Task: estimate the HSE06 + spin-orbit coupling result for conduction electrons in L12 Al3Sc (#221).
Answer: Seebeck coefficient at 300 K (doping 1e+18 per cm³) 1 μV/K, Seebeck coefficient at 300 K (doping 1e+19 per cm³) 1 μV/K, Seebeck coefficient at 300 K (doping 1e+20 per cm³) 1 μV/K and Seebeck coefficient at 300 K (doping 1e+21 per cm³) 1 μV/K

Task: estimate the LDA result for monoclinic C9H14I6N2O4 (#4) (remark: doubtful: it includes the strain energy of another functional's geometry).
Answer: formation energy -0.43 eV per atom

Task: estimate the r²SCAN result for CaZr(BO3)2 (R-3).
Answer: electron Frohlich coupling 4.44, electron polaron binding 349 meV, electron polaron mass 6.5 m_e, hole Frohlich coupling 4.63, hole polaron binding 362 meV and hole polaron mass 8.5 m_e

Q: What does r2SCAN+rVV10 give for tetragonal F4PbRa (#129)?
A: The volume is 17.7 Å³ per atom.

Q: What does r2SCAN+rVV10 give for RbKRuCl6 (P312)?
A: The distance to the next valence band of its spin is 0.55 eV.

Q: What does r2SCAN+rVV10 give for the (22-1) surface of realgar (As4S4) (P21/c)?
A: The surface energy is 0.19 J/m².

Task: estimate the r²SCAN result for tetragonal B2FeTa2 (201) (#127) (outermost layer B, subsurface Ta).
Answer: outer atoms move out from slab middle (B) -0.06 Å

Task: estimate the r²SCAN result for tetragonal CuTa2 (#139).
Answer: width of hyperbolic range 0.00 eV and mean interband ε2 from 800 to 2500 nm 38

Task: estimate the r²SCAN result for tetragonal B2Ir5Mg2Pt (#127).
Answer: calculated band gap 0.00 eV

Task: estimate the r2SCAN+U result for monoclinic KMo5O13 (#4).
Answer: rms displacement along one axis at 298 K (K) 0.147 Å, rms displacement along one axis at 298 K (Mo) 0.066 Å and rms displacement along one axis at 298 K (O) 0.085 Å

Task: estimate the r²SCAN result for rhombohedral Nb3Sn2Ti3 (#155).
Answer: calculated band gap with spin-orbit coupling 0.00 eV

Task: estimate the r²SCAN result for monoclinic CdK2O6Pt2 (#12).
Answer: formation energy -1.13 eV per atom

Task: estimate the Boltzmann equation in r2SCAN result for tetragonal Mg3MnTe4 (#115).
Answer: share of the lattice thermal conductivity that is tunnelling between modes at 300 K by the Boltzmann equation in r2SCAN 1.00 % and mean width of the phonons, as a share of their frequency, in r2SCAN at 300 K 0.9 %

Q: What does AM05 give for trigonal BaBiO6Pt (#149) (+0.5% uniaxial deformation along [11-20])?
A: The density of states within about 0.2 eV of the Fermi level is 0.868 states/eV per atom.

Q: What does r²SCAN give for orthorhombic Au3Ba2Sn (#25)?
A: The interband ε2 (0.5 eV) is 26, the interband ε2 (0.75 eV) is 26, the interband ε2 (1 eV) is 30, the interband ε2 (1.25 eV) is 22, the interband ε2 (1.5 eV) is 16 and the interband ε2 (2 eV) is 11.

Q: What does r2SCAN+rVV10 give for I4/mmm Pt2Si(101) on I-4 Ti3Ge(110)?
A: The work of separation is 3.31 J/m², the shortest distance across is 2.40 Å and the contact potential is 1.25 eV.